Calculated properties

K$_{2}$ZnTe$_{2}$ (Ibam), Cu dopant on a Zn site by the study of a defect in DD-RSH-CAM (with r2SCAN's lattice and size correction) => DD-RSH-CAM acceptor transition level of the defect relative to the valence band maximum 1.60 eV, min(E$_{T}$ − E$_{V}$, E$_{C}$ − E$_{T}$) for the deepest defect level in DD-RSH-CAM 1.60 eV